Simulation summary

We ran DFT (PBEsol) on Rh3ZrB (Pm-3m, #221) and found that its cell volume V is 68.38 Å³, its number of formula units Z is 1 and its volume per atom is 13.68 Å³.